First-principles data

[rev-vdW-DF2] In2 S3 Ti1 (P2_1/m): volume of the conventional unit cell (12 atoms) = 265.1 Å³, volume per atom = 22.09 Å³
[r2SCAN] Ga16 Sb1 Y7 (Amm2): conventional cell volume = 1015 Å³, number of atoms in the cell = 48, volume per atom = 21.14 Å³
[PET-OMat-S (machine-learned potential)] Be2 Cd1 S2 Se1 (Cmc2_1): volume of the conventional unit cell = 444.3 Å³, number of formula units Z = 4
[HSE06] Bi2 Br3 La1 O6 Sn3 (Cm): volume of the conventional unit cell (30 atoms) = 606.9 Å³, volume per atom = 20.23 Å³
[PET-OMAD-S+D3(BJ) (machine-learned potential)] Te (C2) (remark: doubtful): unit cell volume = 178.0 Å³, number of atoms in the cell = 6
[r2SCAN] C7 Nb10 Zn2 (Pm): cell volume V = 249.3 Å³, number of formula units Z = 1
[r2SCAN] Hf1 Ni2 Zr2 (Pnnm): unit cell volume (20 atoms) = 357.4 Å³
[PBE+D3(BJ)] S7 Se3 Sn5 (Cm): volume of the conventional unit cell = 704.8 Å³, number of formula units Z = 2